{"formula": "Ga4Al2As3Sb3", "sg": "P3m1", "xc": "r2SCAN", "unit cell volume [Å³]": 311.2, "number of atoms in the cell": 12, "volume per atom [Å³]": 25.94}
{"formula": "cubic Ag3S4TlZr", "sg": "No. 215", "xc": "HSE06", "unit cell volume (Z = 1) [Å³]": 251.2, "volume per atom [Å³]": 27.92}
{"formula": "WC-type niobium nitride", "xc": "PBE", "unit cell volume [Å³]": 21.89, "number of formula units Z": 1, "volume per atom [Å³]": 10.94}
{"formula": "monoclinic ordered In2.5Ga0.5NAs2", "sg": "No. 8", "xc": "r2SCAN", "unit cell volume [Å³]": 547.4, "number of atoms in the cell": 24}
{"formula": "hexagonal Co2OS", "sg": "No. 187", "xc": "PBEsol", "unit cell volume [Å³]": 40.02, "number of formula units Z": 1, "volume per atom [Å³]": 10.00}
{"formula": "hexagonal Hg3SeTe2", "sg": "No. 186", "xc": "PBEsol", "unit cell volume (12 atoms) [Å³]": 391.5}
{"formula": "rocksalt potassium hydride", "xc": "PET-OMAD-S (machine-learned potential)", "unit cell volume [Å³]": 176.2, "number of atoms in the cell": 8, "volume per atom [Å³]": 22.03}
{"formula": "TiSi4C5", "sg": "I-4m2", "xc": "r2SCAN", "unit cell volume (Z = 2) [Å³]": 217.6}
{"formula": "orthorhombic AsCsZn", "sg": "No. 63", "xc": "r2SCAN+rVV10", "unit cell volume (12 atoms) [Å³]": 430.3}
{"formula": "trigonal MnTe2Zn", "sg": "No. 164", "xc": "optB88-vdW", "remark": "not the ground state", "unit cell volume (Z = 1) [Å³]": 99.13}
{"formula": "Al4CSO3", "sg": "Cmc21", "xc": "PBEsol", "unit cell volume (Z = 4) [Å³]": 486.9}
{"formula": "rhombohedral Cl6InKNa2", "sg": "No. 146", "xc": "r2SCAN+rVV10", "unit cell volume (hexagonal axes) [Å³]": 792.6, "number of atoms in the cell": 30, "volume per atom [Å³]": 26.42}
{"formula": "monoclinic Ag16Hg7Se32Sn8Ta", "sg": "No. 8", "xc": "r2SCAN+rVV10", "unit cell volume (Z = 2) [Å³]": 3520, "volume per atom [Å³]": 27.50}
{"formula": "trigonal CdS4Zn3", "sg": "No. 156", "xc": "Stillinger-Weber (force field)", "unit cell volume [Å³]": 167.7, "number of formula units Z": 1}
{"formula": "hexagonal AgAl", "sg": "No. 187", "xc": "PBE", "unit cell volume (2 atoms) [Å³]": 33.84, "volume per atom [Å³]": 16.92}
{"formula": "PTI (C2HN3)", "sg": "No. 193", "xc": "r2SCAN+rVV10", "unit cell volume (Z = 6) [Å³]": 408.6}